First-principles data

DFT-PBEsol predicts that FePt₂Zn (space group P4/mmm) (remark: without LO-TO splitting) has a highest-frequency Γ mode without LO–TO splitting of 261 cm-1.

DFT-r2SCAN gives InAlPAs (space group P3m1) (remark: without LO-TO splitting) a highest-frequency Γ mode without LO–TO splitting of 413 cm-1.